DFT results

formula & space group & system & theory & remark & result \\
\hline
Ag$_2$Ga$_2$Te$_3$Se & C2 & - & r2SCAN + SOC & The undoped crystal's own electrons and holes change the coefficient by 10 μV/K or more up to 10¹⁸ per cm³ at 900 K, and the second set's often at heavier doping and lower temperature too. Those values hang on the gap, and on giving electrons and holes the same relaxation time. r2SCAN usually makes a gap too narrow. HSE06 gives these bands a gap of 1.11 eV & undoped electrical conductivity over relaxation time along the best-conducting direction at 600 K 0.0043 ×10¹⁸ per Ω m s; undoped electrical conductivity over relaxation time along the best-conducting direction at 900 K 0.070 ×10¹⁸ per Ω m s; undoped σ/τ along the second-best conducting axis at 600 K 0.0038 ×10¹⁸ per Ω m s; undoped σ/τ along the second-best conducting axis at 900 K 0.064 ×10¹⁸ per Ω m s; undoped electrical conductivity normalised by relaxation time τ (third principal axis, 600 K) 0.0035 ×10¹⁸ per Ω m s; undoped electrical conductivity normalised by relaxation time τ (third principal axis, 900 K) 0.060 ×10¹⁸ per Ω m s \\
P63/mmc Zr3Al3C5(0001) on C2/m Zn2V2O7(110) & - & - & r2SCAN+rVV10 & this method failed a lab check: work of separation & separation work 2.67 J/m^2 \\
Ca4MgTe4S & Immm & - & DFT-PBEsol & doubtful & CBM effective mass 0.38 mₑ \\
chalcopyrite CuBSe2 & I-42d & (110) surface & DFT-r2SCAN & - & surface energy per unit area 0.28 J/m^2 \\
La5Sn2NTe & P4/mmm & - & r2SCAN+rVV10 & - & plasma frequency ω$_p$ 2.15 eV; root-mean-square Fermi velocity 2.55 ×10⁵ m/s; ρ$_{0λ}$ product 28.9 ×10⁻¹⁶ Ω m²; minimum plasma energy ħω_p 1.55 eV; Drude plasma energy (maximum over directions) 2.40 eV; figure of merit ρλ along the optimal transport axis 24.1 ×10⁻¹⁶ Ω m² \\
cobalt(III) oxide (Co$_2$O$_3$) & R$\bar{3}$c & temperature: 300 & r2SCAN+U & - & c-axis lattice thermal conductivity at 300 K from the Boltzmann transport equation with r2SCAN+U 115.58 W/mK \\
ordered CoAs$_{0.25}$P$_{0.75}$ & Pm & - & DFT-r2SCAN & - & principal EFG component V$_{zz}$ at the As site 10.3 ×10²¹ V/m²; quadrupole asymmetry parameter for arsenic 0.89; magnitude of the As quadrupole coupling constant 77.1 MHz; max. NQR freq. (As) 43.3 MHz \\
amorphous Al$_{0.57}$Si$_{0.36}$P$_{0.07}$O$_{1.75}$ & - & - & r2SCAN+rVV10 & a learned potential made the glass & density d 2.61 g/cm^3 \\
HfNiP$_2$ & P4/nmm & - & DFT-r2SCAN & - & elastic constant C$_{11}$ 276 GPa; elastic constant C$_{12}$ 103 GPa; elastic constant C$_{13}$ 125 GPa; elastic constant C$_{33}$ 264 GPa; elastic constant C$_{44}$ 86.7 GPa; elastic constant C$_{66}$ 93.9 GPa \\
ZrSn$_2$S$_4$Se$_2$ & C2/m & two-dimensional (2D) nanosheet, layer count 2 & PET-MAD-S 1.6+D3(BJ) (machine-learned potential) & - & energy of cleavage 0.32 J/m^2 \\
RbCr$_3$S$_5$ & C2/m & - & DFT-r2SCAN & - & RMS atomic displacement (S, a axis, 298 K) 0.085 Å; r.m.s. amplitude of vibration of sulfur parallel to the b axis at 298 K 0.076 Å; root-mean-square displacement of sulfur along the c axis at 298 K 0.081 Å \\
largely disordered Sc$_3$Os/a-ZrO$_2$, with 4.5 O/nm² at the interface & - & - & DFT-r2SCAN & a learned potential made the glass & workfunction of the detached gate metal 3.318 eV \\
SrMgNiGe2 & I-4m2 & - & DFT-r2SCAN & - & bare conduction-electron plasma energy E$_p$ 4.12 eV; energy of the lowest plasmon mode 14.15 eV; solar absorptance α$_s$ (opaque) 50 %; visible transmittance T$_{vis}$ at a film thickness of 10 nm 26 %; hyperbolic window width 0.00 eV; average interband ε₂ between 800 and 2500 nm 17 \\
film of P6$_3$/mmc PtSb(10$\bar{1}$1) on Cmce Ba$_2$PdF$_6$(100) & - & - & r2SCAN+rVV10 with HSE06 band edges & this method failed a lab check: a barrier's change between two metals on one substrate & n-type Schottky barrier 0.99 eV; p-type Schottky barrier 3.03 eV \\
RbNd2CuS4 & Cmcm & - & DFT-r2SCAN & - & per cent change in a-axis length for a unit-cell volume change of 1 per cent 0.30; percent change in lattice parameter b per 1% change in volume 0.38; percent expansion of the c axis for 1% volume expansion 0.31 \\
Ga$_2$SiTe & I$\bar{4}$2d & - & r2SCANh & - & volume 25.7 Å³/atom \\